Simulation summary

Task: estimate the DFT-r2SCAN result for MgRu$_6$As$_4$ in No. 187.
Answer: elastic constant (C11) 332 GPa, elastic constant (C12) 154 GPa, elastic constant (C13) 169 GPa, elastic constant (C33) 268 GPa and elastic constant (C44) 91.7 GPa

Task: estimate the DFT-r2SCAN result for Ti$_2$Ta$_2$C$_3$ in No. 12.
Answer: elastic constant (C46) 6.5 GPa

Q: What does DFT-r2SCAN give for BaSrZn2F8 in I-4?
A: The elastic constant (C11) is 87.6 GPa, the elastic constant (C12) is 56.6 GPa, the elastic constant (C13) is 45.8 GPa, the elastic constant (C33) is 82.3 GPa, the elastic constant (C44) is 18.5 GPa and the elastic constant (C66) is 23.1 GPa.

Task: estimate the DFT-r2SCAN result for Ca$_2$NiRuSn$_4$ in No. 38.
Answer: elastic constant (C11) 117 GPa, elastic constant (C12) 77.8 GPa, elastic constant (C13) 37.2 GPa, elastic constant (C22) 136 GPa, elastic constant (C23) 41.5 GPa and elastic constant (C33) 103 GPa

Q: What does DFT-r2SCAN give for Ti$_5$AuGa$_4$ in No. 123?
A: The elastic constant (C11) is 215 GPa, the elastic constant (C12) is 72.2 GPa, the elastic constant (C13) is 98.7 GPa, the elastic constant (C33) is 199 GPa, the elastic constant (C44) is 110 GPa and the elastic constant (C66) is 54.7 GPa.

Q: What does DFT-r2SCAN give for calcium orthogermanate (Ca$_2$GeO$_4$) in No. 14?
A: The elastic constant (C44) is 44.4 GPa, the elastic constant (C55) is 30.8 GPa, the elastic constant (C66) is 44.2 GPa, the elastic constant (C15) is 7.2 GPa, the elastic constant (C25) is -1.6 GPa and the elastic constant (C35) is 20.5 GPa.

Task: estimate the DFT-r2SCAN result for Cu2Mg7O9 in P-1.
Answer: elastic constant (C11) 301 GPa, elastic constant (C12) 78.8 GPa, elastic constant (C13) 95.0 GPa, elastic constant (C22) 346 GPa, elastic constant (C23) 85.2 GPa and elastic constant (C33) 344 GPa

Q: What does DFT-r2SCAN give for Y4AlGe3 in Pmm2?
A: The elastic constant (C44) is 54.1 GPa, the elastic constant (C55) is 40.6 GPa and the elastic constant (C66) is 89.2 GPa.

Q: What does DFT-r2SCAN give for V$_3$WRu$_2$ in No. 65?
A: The elastic constant (C44) is 109 GPa, the elastic constant (C55) is 108 GPa and the elastic constant (C66) is 139 GPa.

Task: estimate the DFT-r2SCAN result for Ca$_2$BiAlO$_6$ in No. 14.
Answer: elastic constant (C46) 8.8 GPa

Q: What does DFT-r2SCAN give for FeCo$_2$Ga$_4$ in No. 139?
A: The elastic constant (C11) is 207 GPa, the elastic constant (C12) is 88.5 GPa, the elastic constant (C13) is 102 GPa, the elastic constant (C33) is 202 GPa, the elastic constant (C44) is 104 GPa and the elastic constant (C66) is 103 GPa.

Q: What does DFT-r2SCAN give for sodium cuprate(III) (NaCuO$_2$) in No. 12?
A: The elastic constant (C11) is 77.5 GPa, the elastic constant (C12) is 30.8 GPa, the elastic constant (C13) is 42.5 GPa, the elastic constant (C22) is 330 GPa, the elastic constant (C23) is 61.6 GPa and the elastic constant (C33) is 159 GPa.